Computed values

Calculations on alpha-GaF3 with AFQMC on cohesion (against r2SCAN) yield a correction by AFQMC to the cohesive energy of -0.02 eV per atom.
Calculations on fluorite CaF2 with AFQMC on cohesion (against r2SCAN) yield a correction by AFQMC to the cohesive energy of -0.08 eV per atom.